{"formula": "alpha-VIr", "xc": "DFT-r2SCAN", "remark": "the magnetic order is undecided", "maximum atomic magnetic moment μ_max [μ_B]": 0.23, "μ_0M_s [T]": 0.00, "magnitude of the spin polarisation of the Fermi-level density of states [%]": 0.0, "E(lowest non-FM order) − E(FM) [meV per magnetic atom]": -0.5}